DFT results

| Crystal | Space group | Theory | Remark | ΔEf [eV per atom] | experimental value |
|---|---|---|---|---|---|
| hexagonal niobium disilicide | - | OFR2 | - | -0.52 | formation enthalpy -138.2 kJ/mol, or -0.4774 eV/atom |
| CrRu5Si4 | P4/mmm | r2SCAN | not the ground state | -0.54 | - |
| Y15Ag16BiSe32 | P1 | HSE06 | - | -1.35 | - |
| KMgP | P6_3/mmc | r2SCAN | - | -0.66 | - |
| SrRh3Ge2 | P6/mmm | r2SCAN | - | -0.76 | - |
| Pd6GaBi | P4/mmm | r2SCAN | - | -0.37 | - |
| CaZnIn | P-62m | vdW-DF2 | doubtful: it includes the strain energy of another functional's geometry | -0.27 | - |
| MnF3 | C2/c | r²SCAN+U | - | -2.77 | formation enthalpy -261 kcal/mol (298.15 K) |
| PbZnSSe | P2/m | OFR2 | doubtful: it includes the strain energy of another functional's geometry | -0.40 | - |
| Al16Hf7GeO40 | Pmm2 | r²SCAN0 | - | -3.38 | - |
| La3TaO7 | C2221 | HSE06 | - | -3.49 | - |
| Ag2CoGe2Te5 | Pmma | r²SCAN+rVV10 | - | 0.06 | - |